DFT results

skutterudite CoP3 (r2SCAN-optimized structure) was studied in HSE06 with spin-orbit coupling, where its computed direct band gap equals 0.58 eV.